Calculated properties

At the r2SCAN+rVV10 level, Ba2SmInSe5 (Cmc21) shows a nearest neighbours (In–Se) of 2.53 Å, a nearest neighbours (Sm–Se) of 2.80 Å and a nearest neighbours (Ba–Se) of 3.27 Å.